DFT results

Compound & Symmetry & System & Theory & Remark & Hole mobility from full matrix elements [cm²/(V s)] \\
\hline
Al$_2$InSb$_3$ & P$\bar{4}$m2, tetragonal & carriers: holes & full matrix elements in PBEsol, on HSE06's bands & - & 610 \\
RhSbSe & P2$_1$3, cubic & - & full matrix elements in PBEsol, on HSE06's bands & not converged & 400 \\